{"formula": "tetragonal V₅Lu₆SiO₂₄", "sg": "I-4m2", "xc": "r²SCAN+U", "volume of the conventional unit cell (Z = 2) [Å³]": 910.1}
{"formula": "orthorhombic ZrTiO₄", "sg": "Cmmm", "xc": "MACE-MPA-0+D3(BJ) (machine-learned potential)", "unit cell volume [Å³]": 141.5, "number of formula units Z": 2, "volume per atom [Å³]": 11.79}
{"formula": "monoclinic Pt₁₀WMo", "sg": "C2/m", "xc": "DFT-r2SCAN", "conventional cell volume [Å³]": 366.9, "number of atoms in the cell": 24}
{"formula": "cubic Cd₂Ag", "sg": "Fm-3m", "xc": "DFT-r2SCAN", "unit cell volume [Å³]": 276.0, "number of atoms in the cell": 12}
{"formula": "tetragonal HgCdMg₂Se₄", "sg": "I-4", "xc": "BEEF-vdW", "unit cell volume [Å³]": 465.1, "number of atoms in the cell": 16}
{"formula": "GaAl2P3", "sg": "I-4m2", "xc": "mBEEF", "conventional cell volume [Å³]": 244.8, "number of formula units Z": 2}
{"formula": "In2B2Al3As7", "sg": "R3m", "xc": "LAK", "unit cell volume (hexagonal axes, Z = 3) [Å³]": 951.6}
{"formula": "Cs2Li4AsSb", "sg": "Pmm2", "xc": "PBEsol+D3(BJ)+SOC", "unit cell volume [Å³]": 210.4, "number of atoms in the cell": 8}